Simulation summary

compound  symmetry  functional  cell volume [Å³]  number of atoms in the cell
TiSiP  P4/nmm  r2SCAN  88.46  6